DFT results

Within r2SCAN+rVV10, hexagonal GST-147 (P-3m1, trigonal) is found to have a unit cell volume of 379.9 Å³, a number of formula units Z of 1 and a volume per atom of 31.66 Å³. Hf1 K2 Se3 (P-31m, trigonal) was studied in r2SCAN+rVV10, where its unit cell volume (12 atoms) equals 339.7 Å³. Within SCAN+rVV10, CoPd5 (P-62m) is found to have a unit cell volume of 85.45 Å³ and a number of atoms in the cell of 6. Ag1 F4 Sc1 (P21/c, monoclinic) was studied in DFT-PBEsol, where its unit cell volume equals 173.3 Å³, its number of formula units Z equals 2 and its volume per atom equals 14.44 Å³. SrCu2Sb2O4Se2 (I4/mmm) was studied in r2SCAN+rVV10, where its unit cell volume equals 371.1 Å³ and its number of atoms in the cell equals 22. Within MACE-MPA-0 (machine-learned potential), Cd2 O6 Sb1 Y1 (R3, rhombohedral) is found to have a unit cell volume (hexagonal axes, Z = 3) of 409.1 Å³ and a volume per atom of 13.64 Å³. Al5 Mo1 (R-3c, rhombohedral) was studied in DFT-r2SCAN, where its unit cell volume (hexagonal axes) equals 545.6 Å³, its number of atoms in the cell equals 36 and its volume per atom equals 15.16 Å³. Li4(O2)F2 (P63/mmc) was studied in rev-vdW-DF2, where its unit cell volume equals 133.3 Å³ and its number of formula units Z equals 2. Within DFT-r2SCAN, Li1 Na5 O6 (P-62m, hexagonal) is found to have a unit cell volume of 140.9 Å³ and a number of atoms in the cell of 12. Cr1 Ge1 Ru1 V1 (F-43m, cubic) was studied in DFT-r2SCAN, where its unit cell volume (Z = 4) equals 209.8 Å³ and its volume per atom equals 13.11 Å³. Within DFT-r2SCAN, Ba10CuRu4O20 (I4/m) is found to have a unit cell volume of 1085 Å³, a number of atoms in the cell of 70 and a volume per atom of 15.50 Å³. rhombohedral lanthanum aluminate was studied in SevenNet-0 (machine-learned potential), where its unit cell volume (hexagonal axes) equals 334.4 Å³ and its number of formula units Z equals 6. Pb6 S1 Se3 Te2 (C2/m, monoclinic) was studied in PET-OMAD-S (machine-learned potential), where its unit cell volume equals 711.5 Å³ and its number of atoms in the cell equals 24. Within revPBE, B2 HfRu (Pm-3m) is found to have a unit cell volume of 34.80 Å³ and a number of formula units Z of 1. Within DFT-r2SCAN, Bi2 Pd1 Pt1 (Cmcm, orthorhombic) is found to have a unit cell volume (16 atoms) of 352.3 Å³. Within r2SCAN+U, Mg2 O8 Ta2 V1 (C2/c, monoclinic) is found to have a unit cell volume of 584.0 Å³, a number of atoms in the cell of 52 and a volume per atom of 11.23 Å³.